Pt6AgB3 (space group Cm) was studied in r²SCAN, where its states at Fermi level with spin-orbit coupling equals 0.33 per eV per atom.
Hf2Zn3In (space group Fmmm) was studied in r²SCAN, where its states at Fermi level with spin-orbit coupling equals 0.41 per eV per atom.
Hf2FeNiIr2Al2 (space group P-4m2) was studied in r²SCAN, where its states at Fermi level with spin-orbit coupling equals 0.35 per eV per atom and its cohesive energy with spin-orbit coupling equals 5.93 eV/atom.
Hf4AlAs (space group I422) was studied in r²SCAN, where its states at Fermi level with spin-orbit coupling equals 0.33 per eV per atom.
Within r²SCAN, Mg8PtAg2 (space group C2/m) is found to have a states at Fermi level with spin-orbit coupling of 0.33 per eV per atom.
Y4ScSb5 (space group I4/m) was studied in r2SCAN+rVV10, where its states at Fermi level with spin-orbit coupling equals 0.12 per eV per atom.
Within r²SCAN, RbPtIrO6 (space group P312) is found to have a states at Fermi level with spin-orbit coupling of 0.07 per eV per atom and a cohesive energy with spin-orbit coupling of 4.13 eV/atom.
Zr11Ir4Zn9 (space group Cmmm) was studied in r²SCAN, where its states at Fermi level with spin-orbit coupling equals 0.48 per eV per atom and its cohesive energy with spin-orbit coupling equals 4.71 eV/atom.
CsH2Te (space group Cmcm) was studied in r2SCAN+rVV10, where its states at Fermi level with spin-orbit coupling equals 0.09 per eV per atom.
Within r²SCAN, Ni2PdPt (space group Pmmm) is found to have a states at Fermi level with spin-orbit coupling of 1.21 per eV per atom.
Within r²SCAN, Y5Pt2Bi (space group I4/mcm) is found to have a states at Fermi level with spin-orbit coupling of 0.82 per eV per atom.
Within r²SCAN, Ba4SrBi3O12 (space group C2/m) is found to have a states at Fermi level with spin-orbit coupling of 0.06 per eV per atom.
Within r²SCAN, Ni7Pt5 (space group C2/m) is found to have a states at Fermi level with spin-orbit coupling of 0.88 per eV per atom and a cohesive energy with spin-orbit coupling of 4.88 eV/atom.
NbW3Mo2 (space group Imma) was studied in r²SCAN, where its states at Fermi level with spin-orbit coupling equals 0.40 per eV per atom.
La2Ni4BiAs3 (space group P-4m2) was studied in r²SCAN, where its states at Fermi level with spin-orbit coupling equals 0.49 per eV per atom.
Within r²SCAN, Sc2NiSn2 (space group C2/m) is found to have a states at Fermi level with spin-orbit coupling of 0.77 per eV per atom.
VCrPt2 (space group P4/mmm) was studied in r²SCAN, where its states at Fermi level with spin-orbit coupling equals 0.70 per eV per atom and its cohesive energy with spin-orbit coupling equals 5.14 eV/atom.
Ti3PtAl2N (space group Fd-3m) was studied in r²SCAN, where its states at Fermi level with spin-orbit coupling equals 0.43 per eV per atom and its cohesive energy with spin-orbit coupling equals 5.66 eV/atom.
Within r²SCAN, Ta2CrMn3 (space group R-3m) is found to have a states at Fermi level with spin-orbit coupling of 0.72 per eV per atom and a cohesive energy with spin-orbit coupling of 4.76 eV/atom.
ZnNiTe (space group R3m) was studied in r2SCAN+rVV10, where its states at Fermi level with spin-orbit coupling equals 0.53 per eV per atom.
BaIrAl (space group Pnma) was studied in r²SCAN, where its states at Fermi level with spin-orbit coupling equals 0.50 per eV per atom.
Within r²SCAN, Zr2Mo3Ir (space group P63/mmc) is found to have a states at Fermi level with spin-orbit coupling of 0.81 per eV per atom.
LaHf4N6 (space group Cmcm) was studied in r²SCAN, where its states at Fermi level with spin-orbit coupling equals 0.10 per eV per atom and its cohesive energy with spin-orbit coupling equals 7.07 eV/atom.
Within r²SCAN, LiSmSn (space group P63mc) is found to have a states at Fermi level with spin-orbit coupling of 0.17 per eV per atom.
Zr6TiBi2 (space group P-62m) was studied in r²SCAN, where its states at Fermi level with spin-orbit coupling equals 0.54 per eV per atom.
Within r²SCAN, HfMnAl2 (space group P4/mmm) is found to have a states at Fermi level with spin-orbit coupling of 0.37 per eV per atom and a cohesive energy with spin-orbit coupling of 4.47 eV/atom.
Within r²SCAN, Sc4As3Te (space group Cmmm) is found to have a states at Fermi level with spin-orbit coupling of 0.27 per eV per atom.
Sr2TiPt4Ga3 (space group P-4m2) was studied in r²SCAN, where its states at Fermi level with spin-orbit coupling equals 0.51 per eV per atom.
BaLaIr (space group R-3m) was studied in r2SCAN+rVV10, where its states at Fermi level with spin-orbit coupling equals 0.51 per eV per atom.
Au4BiSb (space group Amm2) was studied in r²SCAN, where its states at Fermi level with spin-orbit coupling equals 0.38 per eV per atom.
TaFeNi (space group Imma) was studied in r²SCAN, where its states at Fermi level with spin-orbit coupling equals 1.17 per eV per atom and its cohesive energy with spin-orbit coupling equals 5.69 eV/atom.
YAu11In (space group C2/m) was studied in r²SCAN, where its states at Fermi level with spin-orbit coupling equals 0.32 per eV per atom.